At the r2SCAN+rVV10 level, Pt2CrO7 (space group P2_1/c) shows a unit cell volume of 844.8 Å³, a number of formula units Z of 8 and a volume per atom of 10.56 Å³.